Computed values

B2 FeRh [Pm-3m, no. 221] / r²SCAN / interband ε2 (0.5 eV): 15 / interband ε2 (0.75 eV): 19 / interband ε2 (1 eV): 22 / interband ε2 (1.25 eV): 19 / interband ε2 (1.5 eV): 20 / interband ε2 (2 eV): 25
trigonal Mg7Ag2 [P-3m1, no. 164] / r²SCAN / interband ε2 (0.5 eV): 65 / interband ε2 (0.75 eV): 41 / interband ε2 (1 eV): 64 / interband ε2 (1.25 eV): 69 / interband ε2 (1.5 eV): 43 / interband ε2 (2 eV): 16
rhombohedral Ti3Pd2In2 [R-3m, no. 166] / r²SCAN / interband ε2 (0.5 eV): 46 / interband ε2 (0.75 eV): 37 / interband ε2 (1 eV): 30 / interband ε2 (1.25 eV): 27 / interband ε2 (1.5 eV): 24 / interband ε2 (2 eV): 20
tetragonal DyPt2Si2 [P4/nmm, no. 129] / r²SCAN / interband ε2 (0.5 eV): 42 / interband ε2 (0.75 eV): 22 / interband ε2 (1 eV): 18 / interband ε2 (1.25 eV): 19 / interband ε2 (1.5 eV): 17 / interband ε2 (2 eV): 10
tetragonal NiPtZnAl [P4mm, no. 99] / r²SCAN / interband ε2 (0.5 eV): 56 / interband ε2 (0.75 eV): 42 / interband ε2 (1 eV): 24 / interband ε2 (1.25 eV): 14 / interband ε2 (1.5 eV): 12 / interband ε2 (2 eV): 10
orthorhombic Sr4AgAuN2 [Amm2, no. 38] / r²SCAN / interband ε2 (3 eV): 7.9 / interband ε2 (5 eV): 4.0
orthorhombic Pt2TiAl [Pmmn, no. 59] / r²SCAN / interband ε2 (3 eV): 17 / interband ε2 (5 eV): 11
rhombohedral Sr4AuSb2 [R-3m, no. 166] / r²SCAN+rVV10 / interband ε2 (0.5 eV): 8.5 / interband ε2 (0.75 eV): 11 / interband ε2 (1 eV): 8.0 / interband ε2 (1.25 eV): 4.4 / interband ε2 (1.5 eV): 2.3 / interband ε2 (2 eV): 6.8
tetragonal TiPdCuAu [I-4m2, no. 119] / r²SCAN / interband ε2 (0.5 eV): 33 / interband ε2 (0.75 eV): 25 / interband ε2 (1 eV): 29 / interband ε2 (1.25 eV): 22 / interband ε2 (1.5 eV): 20 / interband ε2 (2 eV): 23
hexagonal CaPd3Cu2 [P6/mmm, no. 191] / r²SCAN / interband ε2 (3 eV): 9.6 / interband ε2 (5 eV): 5.2
rhombohedral LaMgPd4Al2 [R-3m, no. 166] / r²SCAN / interband ε2 (0.5 eV): 125 / interband ε2 (0.75 eV): 63 / interband ε2 (1 eV): 43 / interband ε2 (1.25 eV): 29 / interband ε2 (1.5 eV): 18 / interband ε2 (2 eV): 8.6
tetragonal KAu3In4 [P4/mmm, no. 123] / r²SCAN / interband ε2 (0.5 eV): 51 / interband ε2 (0.75 eV): 38 / interband ε2 (1 eV): 39 / interband ε2 (1.25 eV): 38 / interband ε2 (1.5 eV): 31 / interband ε2 (2 eV): 16
cubic ordered Zr0.25Ti0.75N [Pm-3m, no. 221] / r²SCAN / interband ε2 (0.5 eV): 22 / interband ε2 (0.75 eV): 5.5 / interband ε2 (1 eV): 3.6 / interband ε2 (1.25 eV): 2.9 / interband ε2 (1.5 eV): 1.4 / interband ε2 (2 eV): 1.3
cubic OsAl [Pm-3m, no. 221] / r²SCAN / interband ε2 (0.5 eV): 14 / interband ε2 (0.75 eV): 4.9 / interband ε2 (1 eV): 2.8 / interband ε2 (1.25 eV): 2.1 / interband ε2 (1.5 eV): 1.8 / interband ε2 (2 eV): 1.3
cubic Sc2PtAg [Fm-3m, no. 225] / r²SCAN / interband ε2 (0.5 eV): 86 / interband ε2 (0.75 eV): 43 / interband ε2 (1 eV): 16 / interband ε2 (1.25 eV): 8.3 / interband ε2 (1.5 eV): 5.8 / interband ε2 (2 eV): 5.6
rhombohedral Ni4Zn3 [R-3, no. 148] / r²SCAN / interband ε2 (0.5 eV): 77 / interband ε2 (0.75 eV): 59 / interband ε2 (1 eV): 37 / interband ε2 (1.25 eV): 33 / interband ε2 (1.5 eV): 24 / interband ε2 (2 eV): 16
tetragonal Ni5Ga2Sb [I4/mmm, no. 139] / r²SCAN / interband ε2 (3 eV): 8.1 / interband ε2 (5 eV): 10
LuNiGe [Pnma] / r²SCAN / interband ε2 (3 eV): 12 / interband ε2 (5 eV): 9.1
tetragonal Mg2In5 [P4/mbm, no. 127] / r²SCAN / interband ε2 (3 eV): 6.6 / interband ε2 (5 eV): 1.5
cubic ThB6 [Pm-3m, no. 221] / r²SCAN / interband ε2 (0.5 eV): 11 / interband ε2 (0.75 eV): 3.4 / interband ε2 (1 eV): 2.0 / interband ε2 (1.25 eV): 3.5 / interband ε2 (1.5 eV): 4.3 / interband ε2 (2 eV): 5.2
rhombohedral CaSc2Pd4Ga [R-3m, no. 166] / r²SCAN / interband ε2 (0.5 eV): 95 / interband ε2 (0.75 eV): 53 / interband ε2 (1 eV): 27 / interband ε2 (1.25 eV): 12 / interband ε2 (1.5 eV): 9.0 / interband ε2 (2 eV): 7.7
Ag6Au [R-3m] / r²SCAN / interband ε2 (3 eV): 2.2 / interband ε2 (5 eV): 3.7
RhGeS3 [P21/m] / r²SCAN+rVV10 / interband ε2 (3 eV): 12 / interband ε2 (5 eV): 8.6
monoclinic La3Cu2Ag2 [C2/m, no. 12] / r²SCAN / interband ε2 (0.5 eV): 89 / interband ε2 (0.75 eV): 64 / interband ε2 (1 eV): 46 / interband ε2 (1.25 eV): 30 / interband ε2 (1.5 eV): 22 / interband ε2 (2 eV): 9.7